Crystal & Symmetry & Method & Remark & Result \\
\hline
Ni6GaAl3 & P21/m & r²SCAN & - & volume of the unit cell 229.2 Å³; number of formula units Z 2; volume per atom 11.46 Å³ \\
B1 HoSb & - & SevenNet-l3i5 (machine-learned potential) & - & cell volume V (Z = 4) 236.1 Å³ \\
ScCuBeP$_2$ & P3m1, #156 & r²SCAN & - & unit cell volume (Z = 1) 74.65 Å³ \\
La$_3$Zn$_2$Ga & P4/mmm, #123 & PET-OMat-S (machine-learned potential) & - & volume of the conventional unit cell (Z = 1) 160.4 Å³ \\
Si$_3$Ge$_5$ & P3m1, #156 & MS2 & - & volume of the conventional unit cell 174.2 Å³; number of atoms in the cell 8; volume per atom 21.77 Å³ \\
BaZnVF$_7$ & P2$_1$/c, #14 & r2SCAN+U & - & cell volume 527.6 Å³; number of formula units Z 4; volume per atom 13.19 Å³ \\
hcp Cu & P63/mmc & EAM (force field) & - & cell volume V 23.95 Å³; number of atoms in the cell 2 \\
Ca$_2$Cu$_2$SbAs & Imma, #74 & PBEsol & - & volume of the conventional unit cell 493.2 Å³; number of formula units Z 4 \\
NaGaSn & F$\bar{4}$3m, #216 & r2SCAN+rVV10 & - & cell volume V (Z = 4) 296.0 Å³ \\
BaSnGe$_2$ & Cmcm, #63 & LDA & - & cell volume V 415.7 Å³; number of atoms in the cell 16 \\
ZnTa$_2$O$_6$ & Imm2, #44 & r²SCAN & - & unit-cell volume 216.9 Å³; number of atoms in the cell 18; volume per atom 12.05 Å³ \\
Mn$_3$GaC & Pm$\bar{3}$m, #221 & PBEsol & - & unit cell volume (Z = 1) 53.13 Å³ \\
V4Nb & R-3m & PBEsol & - & conventional cell volume (hexagonal axes, 15 atoms) 208.4 Å³; volume per atom 13.89 Å³ \\
CdHgSb$_2$As$_2$ & Pm, #6 & r²SCAN & - & cell volume V 162.6 Å³; number of atoms in the cell 6 \\
NaCl-type HfC & - & revTPSS & - & unit-cell volume 98.68 Å³; number of formula units Z 4; volume per atom 12.34 Å³ \\
Ba5Ta4O15 & P-3m1 & r²SCAN & - & unit cell volume 345.1 Å³; number of atoms in the cell 24 \\
Y7Al & Fm-3m & r²SCAN & - & unit cell volume (Z = 4) 984.6 Å³; volume per atom 30.77 Å³ \\
CuGaIBr$_3$ & Cm, #8 & vdW-DF-cx & - & cell volume V (12 atoms) 321.9 Å³; volume per atom 26.83 Å³ \\
TlPbGaF$_6$ & P3, #143 & PBEsol & doubtful & unit cell volume (9 atoms) 147.6 Å³ \\
GaTeI & Pnnm, #58 & r2SCAN+rVV10 & - & volume of the conventional unit cell 415.9 Å³; number of atoms in the cell 12 \\
B5PAs2Sb2 & Imm2 & PET-OMat-S (machine-learned potential) & - & unit-cell volume (Z = 2) 303.8 Å³ \\
GaCrO$_3$ & C2/m, #12 & HSEsol & - & unit cell volume 205.4 Å³; number of formula units Z 4 \\
Zn$_2$TeSe & P3m1, #156 & r2SCAN+rVV10 & - & unit cell volume 101.0 Å³; number of formula units Z 1 \\
Y3In2N5 & R-3m & PBE & - & unit cell volume (hexagonal axes) 420.8 Å³; number of formula units Z 3 \\
karrooite (MgTi2O5) & Cmcm & HSE06 & - & conventional cell volume 360.6 Å³; number of atoms in the cell 32 \\
W$_3$Se$_4$ & P6$_3$/m, #176 & r²SCAN & - & cell volume (Z = 2) 288.1 Å³; volume per atom 20.58 Å³ \\
Na$_8$ZrP$_4$ & Fd$\bar{3}$m, #227 & r²SCAN & - & volume of the unit cell (Z = 8) 2518 Å³ \\
PbSnCl4 & P21/m & r2SCAN+rVV10 & - & conventional cell volume 310.3 Å³; number of atoms in the cell 12 \\
V$_2$IrAl & F$\bar{4}$3m, #216 & r²SCAN & - & cell volume 220.8 Å³; number of formula units Z 4 \\
Mg$_3$Cd$_3$Se$_2$S$_4$ & P$\bar{4}$m2, #115 & r2SCAN+rVV10 & - & volume of the unit cell (12 atoms) 297.2 Å³; volume per atom 24.77 Å³ \\
ScAu4Sn & P6/mmm & r²SCAN & - & volume of the conventional unit cell 116.5 Å³; number of formula units Z 1 \\
La2YFeSn & P4/mmm & r²SCAN & - & unit cell volume 137.8 Å³; number of formula units Z 1 \\